Simulation summary

Q: What does DFT-HSE06 give for KSr2Cr4P4 [P4/nmm, No. 129]?
A: The theoretical Eg is 0.00 eV.

Q: What does DFT-HSE06 give for the P_Si defect in alpha-quartz silicon dioxide?
A: The trap level Et − Ev (+1/−1) is 6.09 eV and the trap depth Ec − Et (+1/−1) is 1.72 eV.

Task: estimate the r²SCAN+rVV10 result for amorphous zinc tungsten gallium oxide (W/(Zn+W+Ga) = 0.2, Ga/(Zn+W+Ga) = 0.18) (remark: a learned potential made the glass).
Answer: ρ 5.87 g/cm³

Q: What does DFT-r2SCAN give for Ca3Al2Sn4 [C2/m]?
A: The C_abs/V of a small sphere in water (400–700 nm) is 9.9 μm²/μm³ and the C_abs/V of a small sphere in water (700–1350 nm) is 2.8 μm²/μm³.

Q: What does DFT-PBEsol give for Ba2CaUO6 [Fm-3m, No. 225]?
A: The stiffness matrix element C44 is 45.21 GPa, the Voigt-Reuss-Hill Poisson ratio ν_VRH is 0.289, the aggregate compressional wave velocity VP is 5.120 km s⁻¹, the transverse wave speed cT in a polycrystalline solid is 2.791 km s⁻¹ and the θD^el is 366.9 K.

Task: estimate the DFT-r2SCAN result for Fe5Ga2Al [I4/mmm, No. 139].
Answer: plasma frequency 5.56 eV, RMS Fermi velocity 5.17 ×10⁵ m/s, λ × ρ0 11.2 ×10⁻¹⁶ Ω m², minimum plasma frequency 4.70 eV, largest intraband plasma frequency 5.95 eV and ρλ product along the best axis 10.1 ×10⁻¹⁶ Ω m²

Q: What does r²SCAN+U and HSE06 give for InGeWO6 [P42nm] (remark: signs depend on the cell's orientation)?
A: The piezoelectric matrix element e15 (stress-charge form) is 0.48 C m⁻², the piezoelectric matrix element e31 (stress-charge form) is 0.03 C m⁻² and the piezoelectric matrix element e33 (stress-charge form) is -0.42 C m⁻².

Task: estimate the DFT-r2SCAN result for B4As2O9 [P3, No. 143].
Answer: volume per atom 14.0 Å3/atom

Task: estimate the r²SCAN+DMFT at 600 K with a fixed double counting, paramagnetic result for Cr5AlC4 [P63/mmc, No. 194] (double counting: fixed, bands: r2scan, kelvin: 600).
Answer: paramagnetic DMFT band gap 0.0 eV, largest dynamically screened local magnetic moment along a single axis in the paramagnetic phase (DMFT) 0.74 μB and largest instantaneous local magnetic moment along one axis from DMFT 2.05 μB

Task: estimate the DFT-r2SCAN result for the Ti_Zn defect in zinc-blende ZnS (1 in every 16 substituted).
Answer: total spin magnetic moment of the cell 2 μB and largest on-site spin moment 1.525 μB

Task: estimate the PBEsol+SOC result for MnPt2 [Immm, No. 71] (remark: not the ground state).
Answer: density of electronic states g(E) within roughly 0.2 eV on either side of the Fermi level 1.173 states/eV per atom, largest on-site spin moment 3.482 μB and maximum absolute local orbital moment 0.076 μB

Task: estimate the AM05 result for the Va_Rh^{×} defect (site 3 of 3) in Ta2Rh5Ni [Pbam, No. 55] (32-atom supercell, elemental reference states) (remark: doubtful: it includes the strain energy of another functional's geometry).
Answer: E_form 3.15 eV

Q: What does DFT-r2SCAN give for Zr8Pd3Au [P4/mmm, No. 123]?
A: The density of states at the Fermi level with spin-orbit coupling is 0.58 per eV per atom.

Q: What does r²SCAN+rVV10 give for Fm-3m TiN(100) on I-42m Ag2BaGeS4(001) (remark: this method failed a lab check: work of separation)?
A: The work of separation W_sep is 0.723 J/m^2.

Task: estimate the DFT-r2SCAN result for La6Co2Ga [Immm, No. 71].
Answer: volume per atom 28.2 Å3/atom

Task: estimate the DFT-HSE06 result for CaNb2Se6 [C2/m, No. 12].
Answer: theoretical lowest direct band-gap energy E_dir 1.242 eV